Simulation summary

Sc2IrNi3 (space group R-3m); DFT-r2SCAN; lowest optical phonon at the zone centre (negative if imaginary): 95.20 cm⁻¹